First-principles data

π-SnS
functional: r²SCAN+rVV10
calculated minimum direct band gap: 1.66 eV
calculated SOC-corrected band gap: 1.61 eV
experiment: SnS (cubic, P213): optical gap = 1.51 eV (film, Cu-doped, chemical bath deposited), optical gap = 1.7 eV (film, direct, chemical bath deposited)

NpPa2O6 in P-3m1
functional: r²SCAN+U
L* (CIELAB colour): 40
CIELAB red-green coordinate a*: 4
color parameter b*: -4
CIELAB chroma: 6